Computed values

Within LDA, Ta3MoCo2Cu2 (P4mm) is found to have a magnetic moment of 0.13 μB per atom.